Computed values

| crystal | symmetry | theory | average volume per atom [A^3/atom] |
|---|---|---|---|
| Zn$_2$MgCa$_2$ | Immm, No. 71 | r2SCAN meta-GGA | 25.0 |
| Sc$_2$RbBr$_7$ | Cmmm, No. 65 | MS0 | 32.3 |
| PaAcSi$_2$O$_8$ | I$\bar{4}$m2, No. 119 | r2SCAN meta-GGA | 13.6 |
| Au$_2$Mn | I4/mmm, No. 139 | r2SCAN meta-GGA | 16.7 |
| Hg$_3$Pb$_2$SnCa$_3$O$_6$Cl$_6$ | Cm, No. 8 | MACE-MPA-0 (machine-learned potential) | 21.5 |
| Cs2SrInSb2 | Ibam | r²SCAN+rVV10 | 42.3 |
| Pb$_2$Mg$_2$SbPAs$_2$ | P1, No. 1 | r2SCAN meta-GGA | 30.0 |
| IrK$_3$F$_6$ | P2$_1$/c, No. 14 | r2SCAN meta-GGA | 16.9 |